DFT results

| formula | space group | method | volume [Å³/atom] |
|---|---|---|---|
| Al2NbTi5 | No. 139 | r²SCAN | 16.9 |